rhombohedral Na$_{2}$MnSnI$_{6}$ (R3) by hybrid DFT (HSE06) (remark: other calculations of this phase find no net moment) => magnetic moment 5.0 μB per formula unit
tetragonal MgGaBO$_{4}$ (I$\bar{4}$) by DFT (r2SCAN) => net moment 0.00 μB/formula unit
Ca3Mg2Al4Si4As2 (C2/m) by DFT (r2SCAN) => net magnetic moment 0.00 μB per formula unit
monoclinic InNb$_{3}$O$_{6}$ (P2$_{1}$) by DFT (r2SCAN) => magnetic moment 0.00 μB per formula unit
cubic SrPtGe (P2$_{1}$3) by DFT (r2SCAN) => magnetic moment per formula unit 0.00 μB
orthorhombic CrTiHfN$_{3}$ (Imm2) by DFT-PBEsol (remark: another spin order may be lower) => magnetic moment 2.01 μB per formula unit
ReO(CN) (P31m) by DFT (r2SCAN) => total magnetic moment 0.00 μB/formula unit
RuN2 (Pnnm) by DFT-PBE => magnetic moment per formula unit 0.00 μB
tetragonal LuIr$_{4}$B$_{4}$ (P4$_{2}$/nmc) by DFT (r2SCAN) => total spin moment 0.00 μB per formula unit
Li2YSi2 (I4/mmm) by DFT-PBE => net moment 0.00 μB per formula unit
tetragonal K$_{4}$VS$_{4}$ (P4$_{2}$/nmc) by r²SCAN+rVV10 => total magnetic moment 1.00 μB per formula unit
monoclinic Ca$_{5}$Si$_{2}$N$_{6}$ (C2/c) by DFT (r2SCAN) => total spin moment per formula unit 0.00 μB
Li2CuNi5 (I4/mmm) by hybrid DFT (HSE06) (remark: another spin order may be lower) => magnetic moment per formula unit 4.08 μB
tetragonal TaPd$_{2}$Cu (P4/mmm) by DFT (r2SCAN) => total magnetic moment 0.00 μB/formula unit
ferrotapiolite (FeTa$_{2}$O$_{6}$) by DFT (r2SCAN) => net magnetic moment per formula unit 0.00 μB
Nb2B3Sb (Cmcm) by r²SCAN+rVV10 => magnetic moment per formula unit 0.00 μB